First-principles data

| Crystal | Space group | Functional | Transport spin polarization [%] |
|---|---|---|---|
| KCe3S6 | P21/m | r²SCAN+rVV10 | 26 |
| rhombohedral NiMnS3 | R-3, No. 148 | r2SCAN meta-GGA | 9 |